Computed values

Q: What does PBE give for NaAgO [I4/mmm]?
A: The unit-cell volume (24 atoms) is 428.6 Å³.

Q: What does SevenNet-l3i5 (machine-learned potential) give for PbZrO3 [Pnma, orthorhombic]?
A: The unit cell volume is 291.5 Å³ and the number of formula units Z is 4.

Q: What does rev-vdW-DF2 give for InPS4 [I222, orthorhombic]?
A: The volume of the conventional unit cell is 306.5 Å³ and the number of formula units Z is 2.

Task: estimate the r2SCAN result for YB3O6 [C2/c, monoclinic].
Answer: cell volume 777.6 Å³ and number of formula units Z 8

Q: What does r2SCAN give for AuCuS [Cmcm, orthorhombic]?
A: The unit cell volume (12 atoms) is 222.6 Å³.

Task: estimate the HSE06 result for Ca2Si3O8 [C2/m, monoclinic].
Answer: unit-cell volume (Z = 2) 270.0 Å³

Task: estimate the PBEsol result for KNaPH [P3m1, trigonal].
Answer: unit cell volume (Z = 1) 88.69 Å³

Task: estimate the MACE-MPA-0 (machine-learned potential) result for Pb3SiO5 [I4/mcm, tetragonal].
Answer: volume of the conventional unit cell (36 atoms) 557.3 Å³

Task: estimate the PBEsol result for CsCl-type YAu.
Answer: cell volume V (2 atoms) 44.76 Å³

Q: What does PET-MAD-S 1.6 (machine-learned potential) give for RhPdZnAl [P4mm, tetragonal]?
A: The cell volume is 54.67 Å³ and the number of formula units Z is 1.

Task: estimate the revPBE+D3(BJ) result for Hg2SbCl [R3m, rhombohedral].
Answer: volume of the unit cell (hexagonal axes, Z = 3) 401.4 Å³

Q: What does r2SCAN give for Ca6Si2NF [Fm-3m, cubic]?
A: The volume of the conventional unit cell is 863.8 Å³, the number of atoms in the cell is 40 and the volume per atom is 21.60 Å³.

Q: What does PBEsol give for CaLaCo2Al4 [P21/m]?
A: The conventional cell volume (16 atoms) is 289.3 Å³.

Q: What does MACE-MPA-0 (machine-learned potential) give for AlCu [P63/mmc, hexagonal]?
A: The cell volume V is 62.33 Å³, the number of formula units Z is 2 and the volume per atom is 15.58 Å³.

Task: estimate the r2SCAN result for TiPt6Sn [R-3m, rhombohedral].
Answer: unit cell volume (hexagonal axes) 753.6 Å³ and number of atoms in the cell 48

Q: What does PBEsol give for LiIrAl2 [Fm-3m, cubic]?
A: The unit cell volume (16 atoms) is 215.4 Å³.

Task: estimate the PBE+D3(BJ) result for As4SeS5 [Cm, monoclinic].
Answer: conventional cell volume 417.7 Å³ and number of formula units Z 2

Task: estimate the r2SCAN result for NaCoH4 [Cmcm, orthorhombic].
Answer: volume of the conventional unit cell (Z = 4) 190.1 Å³

Q: What does PBEsol give for AuCd [Pnma, orthorhombic] (remark: doubtful)?
A: The volume of the conventional unit cell (8 atoms) is 145.6 Å³.

Task: estimate the MACE-MPA-0 (machine-learned potential) result for MoB [I41/amd].
Answer: volume of the unit cell 166.4 Å³ and number of formula units Z 8

Q: What does HSE06+D3(BJ) give for WSeCl4 [P-1, triclinic]?
A: The volume of the conventional unit cell is 306.5 Å³ and the number of formula units Z is 2.

Task: estimate the PBE result for GaAlSb2 [R3m, rhombohedral].
Answer: unit cell volume (hexagonal axes) 366.2 Å³, number of formula units Z 3 and volume per atom 30.52 Å³

Task: estimate the r2SCAN result for Ti4CoCu8Al3 [P4/mmm, tetragonal] (remark: doubtful).
Answer: cell volume 214.0 Å³, number of formula units Z 1 and volume per atom 13.37 Å³

Q: What does r2SCAN give for BaHfF6 [R-3]?
A: The cell volume (hexagonal axes) is 355.7 Å³, the number of formula units Z is 3 and the volume per atom is 14.82 Å³.